Task: estimate the r²SCAN result for ordered SrZr₀.₂Ti₀.₈O₃ [R3̄m].
Answer: avg. Bader charge (Sr) 1.63 e, avg. Bader charge (Zr) 2.62 e, avg. Bader charge (Ti) 2.35 e and avg. Bader charge (O) -1.34 e

Q: What does r²SCAN give for Ca₃Mg₇Rh₄ [C2/m]?
A: The avg. Bader charge (Ca) is 1.33 e, the avg. Bader charge (Mg) is 1.31 e and the avg. Bader charge (Rh) is -3.28 e.

Task: estimate the r²SCAN result for Pt₁₃In₉ [C2/m].
Answer: avg. Bader charge (Pt) -0.67 e and avg. Bader charge (In) 0.96 e

Q: What does r²SCAN+rVV10 give for Ba₂Ni₂Ga [R3̄m]?
A: The avg. Bader charge (Ba) is 0.74 e, the avg. Bader charge (Ni) is -0.59 e and the avg. Bader charge (Ga) is -0.18 e.

Q: What does r²SCAN give for Nb₂RuPdSn₂ [I4̄2d]?
A: The avg. Bader charge (Nb) is 1.24 e, the avg. Bader charge (Ru) is -1.30 e, the avg. Bader charge (Pd) is -1.33 e and the avg. Bader charge (Sn) is 0.07 e.

Task: estimate the r²SCAN+rVV10 result for silicon monoselenide [Cmc2₁].
Answer: avg. Bader charge (Si) 1.09 e and avg. Bader charge (Se) -1.09 e

Task: estimate the r²SCAN result for ThMgAsN [R3̄m].
Answer: avg. Bader charge (Th) 2.36 e, avg. Bader charge (Mg) 1.60 e, avg. Bader charge (As) -2.19 e and avg. Bader charge (N) -1.76 e

Q: What does r²SCAN+rVV10 give for RbNaCdSe₂ [P3m1]?
A: The avg. Bader charge (Rb) is 0.79 e, the avg. Bader charge (Na) is 0.82 e, the avg. Bader charge (Cd) is 0.72 e and the avg. Bader charge (Se) is -1.16 e.

Task: estimate the r²SCAN+rVV10 result for K₂AuSbBr₆ [P1].
Answer: avg. Bader charge (K) 0.86 e, avg. Bader charge (Au) 0.17 e, avg. Bader charge (Sb) 1.40 e and avg. Bader charge (Br) -0.55 e

Q: What does r²SCAN give for Sc₁₂Co₆Sn [Im3̄]?
A: The avg. Bader charge (Co) is -1.91 e and the avg. Bader charge (Sn) is -2.47 e.

Task: estimate the r²SCAN result for Co₃Ta₂S₈ [Pbam].
Answer: avg. Bader charge (Co) 0.64 e, avg. Bader charge (Ta) 1.94 e and avg. Bader charge (S) -0.72 e

Task: estimate the r²SCAN+rVV10 result for BaCaAu4Bi2 [R-3m].
Answer: avg. Bader charge (Ba) 1.31 e, avg. Bader charge (Ca) 1.41 e, avg. Bader charge (Au) -0.78 e and avg. Bader charge (Bi) 0.21 e

Q: What does r²SCAN+rVV10 give for Sn₂SiF₈ [C2/m]?
A: The avg. Bader charge (Sn) is 1.67 e, the avg. Bader charge (Si) is 3.42 e and the avg. Bader charge (F) is -0.84 e.

Task: estimate the r²SCAN result for RuRhPt [Imm2].
Answer: avg. Bader charge (Ru) 0.32 e, avg. Bader charge (Rh) 0.02 e and avg. Bader charge (Pt) -0.35 e

Task: estimate the r²SCAN+rVV10 result for K2SrHfTe4 [P2/m].
Answer: avg. Bader charge (K) 0.79 e, avg. Bader charge (Sr) 1.44 e, avg. Bader charge (Hf) 1.92 e and avg. Bader charge (Te) -1.24 e

Q: What does r²SCAN give for Tl₂USi₄O₁₂ [C2/c]?
A: The avg. Bader charge (Tl) is 0.84 e, the avg. Bader charge (U) is 3.09 e, the avg. Bader charge (Si) is 3.35 e and the avg. Bader charge (O) is -1.51 e.

Task: estimate the r²SCAN result for SrTiTeO₆ [P312].
Answer: avg. Bader charge (Sr) 1.72 e, avg. Bader charge (Ti) 2.35 e, avg. Bader charge (Te) 3.44 e and avg. Bader charge (O) -1.25 e

Q: What does r²SCAN give for Li₆MgPb₂ [P3̄m1]?
A: The avg. Bader charge (Li) is 0.84 e, the avg. Bader charge (Mg) is 1.10 e and the avg. Bader charge (Pb) is -3.08 e.

Task: estimate the r²SCAN+rVV10 result for Rb₂Li₂PaSe₄ [C2/m].
Answer: avg. Bader charge (Rb) 0.80 e, avg. Bader charge (Li) 0.87 e, avg. Bader charge (Pa) 2.10 e and avg. Bader charge (Se) -1.36 e

Q: What does r²SCAN give for MnRhTiS₄ [Cm]?
A: The avg. Bader charge (Mn) is 1.25 e, the avg. Bader charge (Rh) is 0.49 e, the avg. Bader charge (Ti) is 1.76 e and the avg. Bader charge (S) is -0.88 e.

Q: What does r²SCAN give for NbRhIrPt [Pmmm]?
A: The avg. Bader charge (Nb) is 1.64 e, the avg. Bader charge (Rh) is -0.29 e, the avg. Bader charge (Ir) is -0.63 e and the avg. Bader charge (Pt) is -0.72 e.

Q: What does r²SCAN give for BiScO₄ [Cmmm]?
A: The avg. Bader charge (Bi) is 2.65 e, the avg. Bader charge (Sc) is 2.16 e and the avg. Bader charge (O) is -1.20 e.

Task: estimate the r²SCAN result for TlCe₂CuS₄ [Cmcm].
Answer: avg. Bader charge (Tl) 0.67 e, avg. Bader charge (Ce) 1.85 e, avg. Bader charge (Cu) 0.47 e and avg. Bader charge (S) -1.21 e

Q: What does r²SCAN give for Ta₆MnGa₂ [P6̄2m]?
A: The avg. Bader charge (Ta) is 0.58 e, the avg. Bader charge (Mn) is -1.24 e and the avg. Bader charge (Ga) is -1.11 e.